Pt4Pd6LiCu (I4/mmm) was studied in MACE-MPA-0 (machine-learned potential), where its lowest optical phonon frequency at Γ (imaginary shown as negative) equals 57.68 cm^-1.
Within r²SCAN, Rb2HfCl4Br2 (I4/m) is found to have a lowest optical phonon frequency at Γ (imaginary shown as negative) of 31.87 cm^-1, an average ε∞ of 2.855, an orientationally averaged refractive index in the long-wavelength limit of 1.690 and a birefringence Δn (ne − no) of 0.042.
Within rev-vdW-DF2, LiMgPtAs (F-43m) is found to have a lowest optical phonon frequency at Γ (imaginary shown as negative) of 51.70 cm^-1.
Nb2Fe (P-3m1) (at 2.5 GPa) was studied in HSE06, where its lowest optical phonon frequency at Γ (imaginary shown as negative) equals 190.0 cm^-1.
BaN2 (C2/c) was studied in PET-MAD-S 1.6 (machine-learned potential), where its lowest optical phonon frequency at Γ (imaginary shown as negative) equals 89.10 cm^-1.
Within LDA, ZnLi3 (Pm-3m) is found to have a lowest optical phonon frequency at Γ (imaginary shown as negative) of 193.8 cm^-1.
CaCo2SiPb (I4mm) was studied in HSE06, where its lowest optical phonon frequency at Γ (imaginary shown as negative) equals 129.9 cm^-1.
BaEuAg2Cu2Ge4 (C222) was studied in r²SCAN, where its lowest optical phonon frequency at Γ (imaginary shown as negative) equals 43.07 cm^-1.